Ga1 O6 Os1 Sr2 in Fm3̄m | r2SCAN meta-GGA | total magnetic moment per formula unit 0.00 μB
FeRhCu in P4/nmm | DFT (PBEsol) | total magnetic moment per formula unit 2.41 μB
Ag1 P1 S4 Zn1 in Pna2₁ | r2SCAN meta-GGA | total magnetic moment per formula unit 0.00 μB
Br6 Mn2 Zn1 in C2/c | r2SCAN+U+rVV10 | total magnetic moment per formula unit 0.00 μB
Cs2 Fe1 Ni1 O4 in I4̄ | r2SCAN+U | total magnetic moment per formula unit 2.0 μB
Ba2 O6 Ru1 Zr1 in P4/mmm | DFT (PBE) (remark: another spin order may be lower) | total magnetic moment per formula unit 2.13 μB
Mn1 O6 Sb1 Sr1 in P312 | r2SCAN meta-GGA | total magnetic moment per formula unit 2.00 μB
CdCl2-type NiCl2 in R-3m | r2SCANh (remark: in its own antiferromagnetic order) | total magnetic moment per formula unit 0.00 μB